DFT results

formula & space group & method & R at λ = 450 nm [%] & R at λ = 550 nm [%] & R at λ = 633 nm [%] & R at λ = 650 nm [%] \\
\hline
NbNi4Zn & F-43m & DFT (r2SCAN) & 61 & 57 & 55 & 57 \\